First-principles data

formula & space group & functional & result \\
\hline
VTi$_2$Si$_2$Ge & #65 & N12 & unit cell volume 168.2 Å³; number of formula units Z 2 \\
CSi3 & Cm & HSE06 & unit cell volume (16 atoms) 231.3 Å³; volume per atom 14.46 Å³ \\
AlIrNb$_6$ & #200 & r2SCAN & unit cell volume (Z = 1) 137.4 Å³; volume per atom 17.18 Å³ \\
Au$_2$Ag$_2$CsRbP$_2$ & #5 & AM05 & unit cell volume 512.7 Å³; number of formula units Z 2 \\
GeSi$_2$ & #74 & PBEsol & unit cell volume 250.4 Å³; number of atoms in the cell 12 \\
Rb2K2ZnBi2 & R-3m, rhombohedral & r2SCAN & unit cell volume (hexagonal axes, 21 atoms) 979.8 Å³ \\
rock-salt NbC & #225 & rSCAN & unit cell volume (8 atoms) 89.11 Å³ \\
Th3CSb & Cmcm & r2SCAN & unit cell volume 524.6 Å³; number of formula units Z 4 \\
Bi3AlO6 & Cc, monoclinic & r2SCANh & unit cell volume 619.2 Å³; number of formula units Z 4 \\
TlOH·H$_2$O & #7 & vdW-DF2 & unit cell volume (Z = 2) 157.0 Å³; volume per atom 13.08 Å³ \\
Ga$_3$InP$_4$ & #160 & MACE-MPA-0 (machine-learned potential) & unit cell volume (hexagonal axes) 536.2 Å³; number of formula units Z 3 \\
MgTl2SiTeSe3 & Cm & PET-OMat-S (machine-learned potential) & unit cell volume 481.5 Å³; number of formula units Z 2 \\